First-principles data

Within r2SCAN, GdMg11FeSi11O36 (P1) is found to have a cell volume (Z = 1) of 647.4 Å³.
ramsdellite-type titanium dioxide was studied in HSE06, where its volume of the unit cell equals 136.3 Å³, its number of atoms in the cell equals 12 and its volume per atom equals 11.36 Å³.